[HSE06+D3] ZnGa2SnP4 in Pc: volume of the unit cell = 332.2 Å³, number of atoms in the cell = 16
[HSEsol] ZnBa₂O₂Te in P4/mmm: volume of the conventional unit cell = 128.0 Å³, number of formula units Z = 1
[TM] Cu₂SrO₂ in I4₁/amd: conventional cell volume (Z = 4) = 286.6 Å³, volume per atom = 14.33 Å³
[r2SCAN+rVV10] C₆HCl₂N₃O₆ in C2: unit cell volume (36 atoms) = 470.3 Å³
[DFT-r2SCAN] Hf3Be4H in Imm2: unit cell volume (Z = 2) = 204.6 Å³
[DFT-r2SCAN] AlIn₂N₃ in I-4m2: cell volume V (Z = 2) = 164.4 Å³
[MACE-MPA-0 (machine-learned potential)] MgPbSSe in Pmm2: unit cell volume = 108.2 Å³, number of atoms in the cell = 4
[DFT-PBEsol] Ga₂ZnPdY in I-4m2: volume of the unit cell = 177.0 Å³, number of atoms in the cell = 10, volume per atom = 17.70 Å³
[rVV10] As4S3Te3 in C2/m: conventional cell volume (20 atoms) = 521.9 Å³
[r2SCAN+rVV10] Pb₄SeS₃ in R-3m: volume of the conventional unit cell (hexagonal axes) = 645.4 Å³, number of formula units Z = 3
[DFT-r2SCAN] CdAg₂GeSSe₃ in P1: cell volume V (16 atoms) = 408.2 Å³
[GAM] BiGaTe₂ in R-3m: unit cell volume (hexagonal axes, 12 atoms) = 436.6 Å³, volume per atom = 36.38 Å³